Simulation summary

Within PET-OMat-S (machine-learned potential), tetragonal PbZn2S2Se (space group I-4m2) is found to have a unit-cell volume (12 atoms) of 312.0 Å³ and a volume per atom of 26.00 Å³.